NiPdP4 (#2) by r2SCAN+rVV10 => magnetic moment per formula unit 0.00 μB
SrSi (strontium monosilicide) (#14) by r2SCAN => total magnetic moment per formula unit 0.00 μ_B
MnO2 (manganese(IV) oxide) (#102) by r2SCAN+rVV10 => net moment per formula unit 0.00 μB
Cs3CrCl6 (#14) by PBE => net magnetic moment 0.00 μB per formula unit
TiVRuSn (#216) by PBEsol => net magnetic moment 2.89 μB per formula unit
Cs2PtBi2 (#65) by PBE => magnetic moment 0.00 μB per formula unit
La3NiPbO8 (Cmcm) by r2SCAN (remark: another spin order may be lower) => net magnetic moment 3.00 μB/formula unit
FeIr4Mg3 (#123) by r2SCAN+SOC (remark: another spin order may be lower) => magnetic moment 3.78 μB/formula unit
KCoAsO4 (#148) by r2SCAN => magnetic moment 0.00 μB per formula unit
MoTeSe (#58) by r2SCAN+rVV10 => net magnetic moment 0.00 μB per formula unit
ScGeBO5 (#14) by r2SCAN => magnetic moment 0.00 μB per formula unit
Sc3ZrCu4 (#123) by r2SCAN => total spin moment 0.7 μB per formula unit
CaEuS2 (#123) by r2SCAN => magnetic moment 7.0 μB per formula unit
MgNi3B2 (#180) by PBE => total magnetic moment per formula unit 0.00 μB
Ba3Bi2RuO9 (#2) by r2SCAN => total magnetization 0.00 μB per formula unit
ZrTi2N (Cmmm) by r2SCAN => total magnetic moment 0.00 μB/formula unit
K8SrCdW4ReO20(AsO4) (P1) by HSE06 => magnetic moment 0.00 μB per formula unit
Na3In2Hf4N8F (#156) by HSE06 => magnetic moment 0.00 μB per formula unit
PtTeS (P3m1) by r2SCAN+rVV10 => total magnetic moment 0.00 μB per formula unit
LiMn2P (#216) by r2SCAN => total magnetization 2.0 μB per formula unit
Au3Cr7O12 (P-31m) by r2SCAN+U => total magnetic moment per formula unit 0.00 μ_B
ThCo2Si2 (I4/mmm) by r2SCAN => total magnetic moment 1.4 μB per formula unit
Ag3Al2V3O12 (Ia-3d) by r2SCAN+rVV10 => magnetic moment per formula unit 0.00 μB
LiCuScF6 (#102) by r2SCAN => total magnetic moment 0.00 μB per formula unit
CrPd9Sn2 (P4/mmm) by r2SCAN => total magnetic moment 0.00 μB per formula unit
Na4P2S6 (C2/m) by r2SCAN => total magnetic moment 0.00 μB per formula unit
inverse Heusler Mn2CoGe by PBE => net moment 3.0 μB/formula unit
LiPdSn2 (#160) by r2SCAN+rVV10 => magnetic moment 0.00 μB/formula unit
galaxite (manganese aluminum oxide) by r2SCAN => net moment per formula unit 0.00 μB
HfZr3N4 (#164) by r2SCAN => total magnetization 0.00 μB per formula unit
LaBiI2F (#156) by r2SCAN => net magnetic moment 0.00 μB per formula unit
Ir2CoNi (#12) by r2SCAN => total magnetic moment 3.74 μB/formula unit